DFT results

| compound | space group | theory | result |
|---|---|---|---|
| VScSbO<sub>6</sub> | C2/c | r²SCAN+U | unit cell volume 406.1 Å³; number of atoms in the cell 36; volume per atom 11.28 Å³ |
| Sn<sub>2</sub>Cu<sub>3</sub>Ag<sub>3</sub> | R3m | PET-OMat-S (machine-learned potential) | unit cell volume (hexagonal axes, 24 atoms) 412.0 Å³ |